Calculated properties

| Compound | Symmetry | Theory | Remark | Result |
|---|---|---|---|---|
| cubic barium tin oxide | - | rev-vdW-DF2 | - | cell volume (Z = 1) 71.47 Å³ |
| Cd6SSe5 | P3m1 | Stillinger-Weber (force field) | - | cell volume (Z = 1) 326.3 Å³ |
| Ni3Cu3Al2 intermetallic | P-4m2 | DFT-PBEsol | - | cell volume (Z = 1) 90.99 Å³ |
| barium zirconium nitride BaZrN2 | P4/nmm | PET-OMAD-S (machine-learned potential) | - | cell volume (8 atoms) 142.8 Å³ |
| Cs3H2F | I4/mmm | DFT-PBEsol | - | cell volume 343.2 Å³; number of formula units Z 2 |
| C11b NbSi2 | I4/mmm | DFT-r2SCAN | - | cell volume 87.78 Å³; number of formula units Z 2 |
| HoIn3 | Pm-3m | DFT-r2SCAN | - | cell volume (Z = 1) 96.64 Å³ |
| Ag5Tl3 | C2/m | HISS | doubtful: the cells may differ in a second way, such as a distortion that only some of them made, so their differences needn't come from the stated change | cell volume 337.7 Å³; number of formula units Z 2 |